Simulation summary

Mg3Au (P-3c1)
functional: DFT-r2SCAN
theoretical electronic band gap E_g with SOC included: 0.00 eV

NiPtTe4 (P2/m)
functional: DFT-HSE06
theoretical electronic band gap E_g with SOC included: 0.00 eV

Cs2InW3O12 (R-3m)
functional: DFT-r2SCAN
theoretical electronic band gap E_g with SOC included: 0.00 eV

Na4Co3PaO8 (C2/m)
functional: DFT-HSE06
theoretical electronic band gap E_g with SOC included: 2.23 eV

CeHf3N4 (R-3m)
functional: DFT-r2SCAN
theoretical electronic band gap E_g with SOC included: 0.00 eV

HgBiSb (P21/m)
functional: r²SCAN+rVV10
theoretical electronic band gap E_g with SOC included: 0.00 eV

CdSn0.5Si0.5P2 (I-42d), random alloy
functional: DFT-HSE06
theoretical electronic band gap E_g with SOC included: 1.89 eV

ordered Hf0.75Ti0.25Pd3 (P4/mmm)
functional: DFT-r2SCAN
theoretical electronic band gap E_g with SOC included: 0.00 eV

Pt6In5B2 (P-62m)
functional: DFT-r2SCAN
theoretical electronic band gap E_g with SOC included: 0.00 eV

LaIrPO (P4/nmm)
functional: DFT-HSE06
theoretical electronic band gap E_g with SOC included: 0.00 eV

AgAu5 (P4/mmm)
functional: DFT-r2SCAN
theoretical electronic band gap E_g with SOC included: 0.00 eV

Tl2MnI5 (P1)
functional: r²SCAN+U+rVV10
theoretical electronic band gap E_g with SOC included: 0.00 eV

RaMgSi (P4/nmm)
functional: DFT-HSE06
theoretical electronic band gap E_g with SOC included: 0.00 eV

La7BiS5 (Cmcm)
functional: r²SCAN+rVV10
theoretical electronic band gap E_g with SOC included: 0.00 eV

In0.927La0.073P (F-43m), statistically disordered mixed crystal
functional: DFT-HSE06
theoretical electronic band gap E_g with SOC included: 1.43 eV
theoretical bandgap bowing coefficient b: 2.45 eV

Sc3SnN2 (P63/mmc)
functional: DFT-r2SCAN
theoretical electronic band gap E_g with SOC included: 0.00 eV

BaAuSe3 (P21/m)
functional: DFT-HSE06
theoretical electronic band gap E_g with SOC included: 0.00 eV

Ba0.486Ca0.514F2 (Fm-3m), random alloy
functional: DFT-HSE06
theoretical electronic band gap E_g with SOC included: 8.59 eV

Ca0.125Sr0.875SiO3 (P-1), statistically disordered mixed crystal
functional: DFT-HSE06
theoretical electronic band gap E_g with SOC included: 6.21 eV
theoretical bandgap bowing coefficient b: 0.26 eV

Y3GaTe2 (Immm)
functional: DFT-HSE06
theoretical electronic band gap E_g with SOC included: 0.00 eV

HfZrTiPd4As4 (Pm)
functional: DFT-r2SCAN
theoretical electronic band gap E_g with SOC included: 0.00 eV

La4Pb3 (I-43d)
functional: DFT-HSE06
theoretical electronic band gap E_g with SOC included: 0.00 eV

PbGe12Si11O46(O2) (P1)
functional: DFT-HSE06
theoretical electronic band gap E_g with SOC included: 4.13 eV

Nb12AuSn3 (Pmmm)
functional: DFT-r2SCAN
theoretical electronic band gap E_g with SOC included: 0.00 eV

CuAu5Ge (C2/c)
functional: DFT-r2SCAN
theoretical electronic band gap E_g with SOC included: 0.00 eV

YMg2Sb2 (P-3m1)
functional: r²SCAN+rVV10
theoretical electronic band gap E_g with SOC included: 0.00 eV

La3IrSn2 (Pnma)
functional: DFT-HSE06
theoretical electronic band gap E_g with SOC included: 0.00 eV